cubic CsInBr$_3$ (space group Fm$\bar{3}$m); r2SCAN+rVV10 with independent particles and HSE06's gap, where absorption reaches 1 per μm (remark: by direct transitions alone, 0.75 eV above the indirect gap); optical absorption edge taken at α = 1 μm⁻¹ 1.82 eV
B2 IrAl; DFT-PBE (remark: doubtful); electronic density of states near the Fermi level (within about 0.4 eV) 0.263 states/eV per atom
monoclinic Cu$_2$BeF$_6$ (space group P2$_1$/c); r2SCAN+rVV10; density 4.26 g cm⁻³; cohesive energy per atom 4.28 eV/atom
tetragonal LaRhAs (space group I4$_1$md); DFT-PBEsol; electronic density of states near the Fermi level (within about 0.4 eV) 0.583 states/eV per atom
MgAl2 (space group Immm); DFT-r2SCAN; volume 18.0 Å³ per atom
orthorhombic Ba$_2$EuO$_3$ (space group Cmcm); r2SCAN+rVV10; density 7.06 g cm⁻³; formation energy with respect to competing phases 52 meV per atom; cohesive energy per atom 5.44 eV/atom; density of states at the Fermi energy 0.27 per eV per atom
monoclinic SbOF (space group P2$_1$/m); DFT-PBE; density 5.18 g cm⁻³; formation energy with respect to competing phases 92 meV per atom; cohesive energy per atom 4.01 eV/atom
Ba3SrIr2 (space group P-3m1); DFT-r2SCAN; volume 43.2 Å³ per atom
tetragonal LiB$_3$ (space group P4/mbm); DFT-PBE; modulus of rigidity (G) 84 GPa; tensile modulus 201 GPa
Fe3Pd (space group P4/mmm); DFT-r2SCAN; largest local moment 3.15 μ_B; J$_s$ 2.07 T; magnitude of the spin polarisation of the Fermi-level density of states 53 %; lowest energy among non-FM spin configurations, referenced to FM 139 meV per magnetic atom
tetragonal BaSrFe$_2$O$_6$ (space group P4/mmm); r2SCAN+U; largest local moment 3.54 μ_B; magnitude of the spin polarisation of the Fermi-level density of states 80 %; lowest energy among non-FM spin configurations, referenced to FM 27 meV per magnetic atom
hexagonal InGaSe$_2$ (space group P6$_3$mc), two-dimensional crystal, 1 layer; PBE+D3(BJ); cleavage energy E$_{cl}$ 0.30 J/m^2
orthorhombic MgGa$_2$SiN$_4$ (space group Pmn2$_1$); DFT-PBE; modulus of rigidity (G) 103 GPa; tensile modulus 258 GPa
Cu2B2S3 (space group P31m); DFT-PBE; density 3.85 g cm⁻³; cohesive energy per atom 4.36 eV/atom
B2 LuPd; DFT-r2SCAN; ΔE$_f$ -0.94 eV/atom
C (space group R-3m), sheet, 2 layers; rVV10; cleavage energy E$_{cl}$ 0.46 J/m^2